First-principles data

orthorhombic AlHoPd
functional: r²SCAN
electron group velocity at the Fermi surface: 4.93 10⁵ m/s